Formula & Functional & Remark & Result \\
\hline
Ni(001)/BaSO$_{4}$(100) (baryte type) & r2SCAN+rVV10 & this method failed a lab check: a work of adhesion's change between two substrates & ideal work of separation (W$_{sep}$) 0.68 J/m2; work of adhesion (limited to the metal's work of cohesion) 0.68 J/m2; wetting angle θ 140 deg \\
R-3 Pd20Te7(11-20) on P-3m1 La2O3(0001) & r2SCAN+rVV10 & this method failed a lab check: work of separation & separation work 0.88 J/m2 \\
film of orthorhombic LaRh(111) on orthorhombic BaAg$_{2}$(011) & r2SCAN+rVV10 & - & separation work 1.30 J/m2; shortest interatomic distance across the interface 2.78 Å; contact potential difference 1.08 eV \\
film of fcc Ag(110) on monoclinic Sc$_{2}$Si$_{2}$O$_{7}$(010) & r2SCAN+rVV10 & this method failed a lab check: work of separation & separation work 0.83 J/m2 \\